DFT results

With r2SCAN, we obtain for Co4 Fe1 Ru1 (Pmmm, orthorhombic) (remark: another spin order may be lower) a net magnetisation per formula unit of 10.43 μB.
Calculations on Pd1 S1 Se1 (P212121, orthorhombic) with HSE06+D3 yield a net magnetisation per formula unit of 0.00 μB.
With r2SCAN, we obtain for Zn18NiW17N36 (P3m1) a net magnetisation per formula unit of 0.00 μB.
With PBEsol+SOC, we obtain for Ba3Ni2O6 (I4/mmm) (remark: other calculations of this phase find no net moment) a net magnetisation per formula unit of 1.79 μB.
With r2SCAN, we obtain for MnFeCo4Ge2 (R-3m) a net magnetisation per formula unit of 11.00 μB.
Calculations on K2 O9 U3 (P4mm, tetragonal) with r2SCAN yield a net magnetisation per formula unit of 0.00 μB.
With OFR2, we obtain for Sc3Fe2RuSi3 (Amm2) (remark: another spin order may be lower) a net magnetisation per formula unit of 0.63 μB.
Calculations on NaZnMoO4(OH) (P212121) with r2SCAN+rVV10 yield a net magnetisation per formula unit of 0.00 μB.
Calculations on CaGdTl2 (Fm-3m) with r2SCAN yield a net magnetisation per formula unit of 0.00 μB.
With r2SCAN, we obtain for zinc titanium nitride (ZnTiN2) (P3m1, trigonal) a net magnetisation per formula unit of 0.00 μB.
With r2SCANh, we obtain for Al3 Na1 P2 S2 (P-4m2, tetragonal) a net magnetisation per formula unit of 0.00 μB.
With r2SCAN+rVV10, we obtain for Br1 H2 Y1 (R-3m, rhombohedral) a net magnetisation per formula unit of 0.00 μB.
Calculations on Cl6 F1 Ge2 Sc1 (P-6m2, hexagonal) with rev-vdW-DF2 yield a net magnetisation per formula unit of 0.00 μB.
Calculations on Co1 Ni3 W8 (Pm-3m, cubic) with AM05 (remark: another spin order may be lower) yield a net magnetisation per formula unit of 2.12 μB.
Calculations on La17 Sc1 Si18 Zn18 (P-62m, hexagonal) with PBEsol yield a net magnetisation per formula unit of 0.00 μB.
With mBEEF, we obtain for Cu4 Er1 Pd1 (F-43m, cubic) (remark: other calculations of this phase find no net moment) a net magnetisation per formula unit of 2.67 μB.